First-principles data

r²SCAN+rVV10 gives the silver(111)/Ta-terminated tantalum diboride (0001) interface an ideal work of separation of 3.23 J m-2, a work of adhesion (capped at twice the metal surface energy) of 2.48 J m-2, an equilibrium wetting angle θ_eq of 0 deg and a metal–substrate distance of 2.47 Å. r2SCAN gives Co₂PtAl₃ (P4/mmm) (remark: metallic, and in good metals electrons carry most of the heat) a ratio of bulk to shear moduli (K/G) of 1.89, a speed of sound (longitudinal) of 6.02 km/s, a v_t of 3.35 km/s, an average elastic wave velocity v_m of 3.73 km/s, a θ_D of 479 K and a minimum phonon thermal conductivity of 1.3 W/m-K. r2SCAN gives Hf₂CoAl₈ (P4/mmm) an imaginary part of the interband dielectric function at 0.5 eV of 61, an imaginary part of the interband dielectric function at 0.75 eV of 38, an imaginary part of the interband dielectric function at 1 eV of 29, an imaginary part of the interband dielectric function at 1.25 eV of 29, an imaginary part of the interband dielectric function at 1.5 eV of 22 and an imaginary part of the interband dielectric function at 2 eV of 18. HSE06 gives a substitutional W impurity at the Ag site (WAg) in silver gallium telluride (I-42d) (1 in 8) (remark: doubtful: it includes the strain energy of another functional's geometry) an energy of substitution of 4.71 eV. r²SCAN+rVV10 gives Tl₂ScInBr₆ (R-3) a conduction-band effective mass of 1.00 m0. HSE06 gives Zr₂FePd (P4/mmm) (spins parallel) a mean density of states in a window of roughly ±0.4 eV centred on E_F of 0.609 states/eV per atom, a spin polarization near E_F of -9.81 % and a max. atomic spin moment m_s of 2.303 μB. r2SCAN predicts that the (100) surface of LiAlGeSe4 (I-4) has a surface energy per unit area of 0.49 J m-2. HSE06 gives BaCu₂O₄ (I4₁/a) (remark: doubtful: it includes the strain energy of another functional's geometry) a ΔH_f of -1.15 eV atom⁻¹. r2SCAN predicts that CaCu2P4 (Fddd) has a mean atoms-in-molecules (AIM) basin volume for Ca of 14.6 Å^3, a mean atoms-in-molecules (AIM) basin volume for Cu of 14.0 Å^3 and a mean atoms-in-molecules (AIM) basin volume for P of 19.9 Å^3. HSEsol predicts that W₄NbC₅ (Amm2) has a calculated band-gap energy of 0.00 eV. HSE06 predicts that BaAgNpO5 (C2/c) has a calculated band-gap energy of 2.41 eV. r2SCAN predicts that a random alloy of V0.233Ni0.767B (Cmcm) has a mixing energy per atom (ΔE_mix) of 64.3 meV atom⁻¹, an interaction parameter of mixing Ω_mix of 0.719 eV per shared site, a mass per unit volume of 6.83 g/cc and a volume in excess of the Vegard's law prediction of 1.0 %. r²SCAN+rVV10 predicts that Ga2Te3 (Cc) has an avg. on-site spring constant k of Ga of 124 N/m and an avg. on-site spring constant k of Te of 107 N/m. r²SCAN+U gives RaFeF₆ (C2/m) a magnetic moment of 0.50 Bohr magnetons per atom. r²SCAN+rVV10 predicts that Ge2O3 (R-3) has a mean atoms-in-molecules (AIM) basin volume for Ge of 13.3 Å^3 and a mean atoms-in-molecules (AIM) basin volume for O of 12.9 Å^3. r2SCAN gives LaSc(PO4)2 (P-3m1) an energy above the convex hull of 62 meV atom⁻¹, a cohesive energy of the solid of 6.29 eV atom⁻¹ and a mass per unit volume of 3.87 g/cc.